First-principles data

formula & symmetry & theory & remark & conduction-band effective mass [m₀] \\
\hline
Na2Cr2PuS6 & C2/m & DFT (r2SCAN) & - & 3.40 \\
Sr2BiNbO6 & P4mm, no. 99 & DFT (r2SCAN) & - & 2.60 \\
MgS2O6F2 & P-3, no. 147 & r2SCAN+rVV10 & - & 0.60 \\
AgGaOS & P21/c & DFT (r2SCAN) & - & 0.32 \\
Rb2BiCo3F12 & C2/m, no. 12 & r2SCAN+U & - & 12.00 \\
C4H8N3O4As & P1, no. 1 & HSE06+D3(BJ) & doubtful & 4.48 \\
CaGd4O7 & P-1, no. 2 & DFT (r2SCAN) & - & 1.40 \\
K2Ca3F8 & C2/m, no. 12 & DFT (r2SCAN) & - & 0.65 \\